First-principles data

Task: estimate the r²SCAN result for MnPd2PtO6 in Cmmm (-0.75% biaxial strain in the (001) plane) (remark: without LO-TO splitting).
Answer: highest optical phonon frequency at Γ 721 1/cm

Q: What does rVV10 give for GeAlSbSe in P3m1, no. 156 (remark: without LO-TO splitting)?
A: The highest optical phonon frequency at Γ is 364 1/cm.